Computed values

Within optB86b-vdW, Bi8Te3 (R-3m) is found to have a total magnetic moment of 0.00 μB per formula unit.
Within PBEsol+SOC, thortveitite-type Co2P2O7 (remark: other calculations of this phase find no net moment) is found to have a total magnetic moment of 5.99 μB per formula unit.
Within r²SCAN, CaPb2RuO6 (P21/c) is found to have a total magnetic moment of 2.0 μB per formula unit.
FePdNi6 (P-6m2) was studied in r²SCAN, where its total magnetic moment equals 7.94 μB per formula unit.
Co5GaAl2B2 (P4/mbm) was studied in r²SCAN, where its total magnetic moment equals 0.00 μB per formula unit.
TiZr2 (P63/mmc) was studied in r²SCAN (remark: another spin order may be lower), where its total magnetic moment equals 2.55 μB per formula unit.
Within r2SCAN+U, BaFe2(PO4)2 (P3121) is found to have a total magnetic moment of 0.00 μB per formula unit.
LuPaIr2 (Pmc21) was studied in r²SCAN, where its total magnetic moment equals 0.00 μB per formula unit.
TlHgGe2O7 (Imma) was studied in r²SCAN, where its total magnetic moment equals 1.00 μB per formula unit.
InMnGaH6 (P312) was studied in GGA-PBEsol (remark: another spin order may be lower), where its total magnetic moment equals 1.03 μB per formula unit.
Within r2SCAN+rVV10, LiSnTeI (P3m1) is found to have a total magnetic moment of 0.00 μB per formula unit.
Sr3B4O6F6 (C2) was studied in HSE, where its total magnetic moment equals 0.00 μB per formula unit.
Within r²SCAN, Ba2PdNiSb2 (P-6m2) is found to have a total magnetic moment of 0.48 μB per formula unit.
MnTe (R-3m) was studied in WC+U, where its total magnetic moment equals 0.00 μB per formula unit.
SnBiAsTe (P21/m) was studied in rev-vdW-DF2, where its total magnetic moment equals 0.00 μB per formula unit.
Within r2SCAN+rVV10, SiSb4 (R-3) is found to have a total magnetic moment of 0.00 μB per formula unit.